| crystal | symmetry | system | theory | remark | result |
|---|---|---|---|---|---|
| ZnCd3SeTe3 | Pmm2 | - | r2SCAN | - | cell volume per atom 31.8 Å³/atom |
| La6As5Te | #12 | - | r2SCAN+rVV10 | - | D(EF) 0.21 per eV per atom |
| Hf3Mn2Zn | P4/mmm | - | r2SCAN | - | ε″ (interband, 3 eV) 13; ε″ (interband, 5 eV) 10 |
| intermetallic TaCu3 | #221 | with the lattice vectors of VCu3 | rVV10 | without LO-TO splitting | ω_max(Γ) 210 cm-1 |
| SrO2H2 | #62 | - | r2SCAN+D3 | - | cell volume per atom 11.4 Å³/atom |
| tetragonal Ga2AsP(100) [zincblende (110)]/tetragonal SnF4(001) stack | - | - | r2SCAN+rVV10 | - | W_sep 0.202 J/m^2; shortest nearest-neighbor distance across the interface 2.35 Å; dipole potential step across the interface -1.65 eV |
| PbCsPSe4 | #62 | - | r2SCAN+rVV10 shifted to the HSE06 gap | - | RI (long-wavelength limit) 2.50; electronic part of the relative permittivity (εel) 6.27; real part of the complex refractive index at 589 nm 2.72; Δn (long-wavelength limit) 0.104; birefringence at a wavelength of 589 nm 0.177; absorption threshold for vertical transitions at α = 1 μm⁻¹ 2.62 eV |
| manganese indium protactinium oxide (MnInPaO6) | #149 | - | r2SCAN+U shifted to the HSE06 gap | - | ordinary refractive index at 589 nm 2.37; n (E ∥ c, λ = 589 nm) 2.36 |
| Na2PdRh2Se6 | C2/m | - | r2SCAN shifted to the HSE06 gap | - | calculated absorption onset relative to the band gap 0.26 eV; absorption threshold for vertical transitions at α = 10 μm⁻¹ 1.44 eV; α_dir(589 nm) 43 per μm; ideal solar cell efficiency for a 0.5 μm thick absorber with direct absorption only 25.1 % |
| HfNbB4 | Immm | - | r2SCAN | - | cell volume per atom 9.5 Å³/atom |
| C20H14F4O4 | P-1 | at 0.5 GPa | HSE06+D3(BJ) | - | frequency of the lowest Γ-point optical mode (negative values denote imaginary frequencies) 33.79 cm-1 |
| lithium lead yttrium selenide (LiPb2YSe4) | #10 | - | r2SCAN with spin–orbit coupling | - | valence-band spin-splitting energy 0.00 meV; linear-in-k valence-band spin-splitting parameter 0.00 eV Å; magnitude of the conduction-band spin splitting 0.00 meV; conduction-band spin-splitting coefficient α 0.00 eV Å |
| intermetallic YPd7Sn2 | #139 | - | r2SCAN | - | real permittivity ε′ at 633 nm -0.18; absorptive part ε2 of the complex permittivity for 633 nm light 27 |
| AgInTeS | Cc | - | r2SCAN+rVV10 | - | F_vib including zero-point energy at 50 K 23 meV/atom; F_vib including zero-point energy at 100 K 16 meV/atom; F_vib including zero-point energy at 200 K -12 meV/atom; F_vib including zero-point energy at 298 K -51 meV/atom; F_vib including zero-point energy at 600 K -215 meV/atom; F_vib including zero-point energy at 1000 K -492 meV/atom |
| aluminum tantalum oxide (AlTaO4) | #12 | V_O, atomic position 4i: 0.14, 0, 0.03 | DD-RSH-CAM | further charges may be stable | transition level ε(+2/+1) measured from the VBM 5.19 eV; transition level ε(+2/+1) measured down from the CBM 2.28 eV; transition level ε(+1/0) measured from the VBM 5.48 eV; transition level ε(+1/0) measured down from the CBM 1.99 eV; transition level ε(0/-1) measured from the VBM 6.14 eV; transition level ε(0/-1) measured down from the CBM 1.33 eV |
| tetragonal Ga2AsP(001) [zincblende (100)]/cubic GaP(100) heterojunction, lattice match 2 | - | - | r2SCAN+rVV10 with HSE06 band edges | not checked against measurements | valence band offset of Ga2AsP with respect to GaP 0.33 eV; conduction band offset of Ga2AsP with respect to GaP -0.12 eV |